Simulation summary

When CaAg4P2 (P42/mnm) is calculated with r2SCAN, the volume of the unit cell (Z = 2) is 261.3 Å³.
When SiC7 (No. 215) is calculated with LDA, the unit-cell volume (8 atoms) is 53.24 Å³.